Simulation summary

With r2SCAN, we obtain for NiBaC (Pnma, orthorhombic) a maximum local magnetic moment of 0.54 μ_B, a net magnetization of 0.00 T, a spin polarization ratio at the Fermi energy (absolute value) of 0.0 % and an E(lowest non-FM order) − E(FM) of -21 meV per magnetic atom.